First-principles data

formula	space group	theory	g(EF) [per eV per atom]
Cu4SnY	F-43m, No. 216	r²SCAN	0.58